| Formula | Symmetry | System | Functional | High-frequency dielectric constant used as input to AMSET |
|---|---|---|---|---|
| RbRh5S8 | C2/m | temperature: 600, bands: hse06, carriers: holes, doping: 19 | perturbation theory (r²SCAN) | 14.8 |
| CaIn2P2 | P63/mmc | temperature: 600, bands: hse06, carriers: holes, doping: 19 | perturbation theory (r²SCAN) | 10.1 |
| BaSe2S | P21 | temperature: 600, bands: hse06, carriers: electrons, doping: 19 | perturbation theory (r²SCAN) | 6.8 |
| MgCd2S3 | Cmc21 | - | perturbation theory (r²SCAN) | 4.7 |
| PbS3 | P21/m | - | perturbation theory (r²SCAN) | 11.7 |